Simulation summary

Ni$_2$SiO$_4$ in Fd$\bar{3}$m was studied in r2SCAN+U+rVV10, where its unit-cell volume (Z = 8) equals 519.1 Å³ and its volume per atom equals 9.270 Å³.

Within hybrid DFT (HSE06), BaXeF$_8$ in P422 is found to have a unit cell volume of 149.8 Å³, a number of atoms in the cell of 10 and a volume per atom of 14.98 Å³.

Within DFT (r2SCAN), SrAu$_3$Sn in I4mm is found to have a cell volume V (Z = 2) of 244.5 Å³.

Within DFT (r2SCAN), Cs$_2$As$_2$P in Fmmm is found to have a cell volume (40 atoms) of 1574 Å³.

KPbNbTcO$_6$ in F$\bar{4}$3m was studied in HSE06+D3, where its unit cell volume (40 atoms) equals 492.8 Å³ and its volume per atom equals 12.32 Å³.

TiV$_2$Cr in P4/mmm was studied in DFT (PBEsol), where its unit-cell volume (4 atoms) equals 53.17 Å³.

Within r2SCAN+rVV10, Ba$_4$GeSiAs$_8$ in I$\bar{4}$ is found to have a unit-cell volume of 811.2 Å³ and a number of formula units Z of 2.

ordered KI$_{0.25}$Cl$_{0.75}$ in Pm$\bar{3}$m was studied in DFT (PBEsol), where its conventional cell volume (8 atoms) equals 274.7 Å³.

PbBi2S4 in Pnma was studied in r2SCAN+D4, where its unit cell volume equals 709.5 Å³, its number of atoms in the cell equals 28 and its volume per atom equals 25.34 Å³.

Hf$_2$ZrTiWN$_5$ in Imm2 was studied in PET-OMat-S (machine-learned potential), where its volume of the conventional unit cell equals 221.3 Å³ and its number of formula units Z equals 2.

Y$_3$Ni$_2$Ge$_3$Si in Fdd2 was studied in DFT (r2SCAN), where its volume of the conventional unit cell (72 atoms) equals 1371 Å³ and its volume per atom equals 19.04 Å³.

HgMnSeTe in P3m1 was studied in PET-OMat-S (machine-learned potential) (remark: not the ground state), where its volume of the conventional unit cell (Z = 3) equals 373.7 Å³.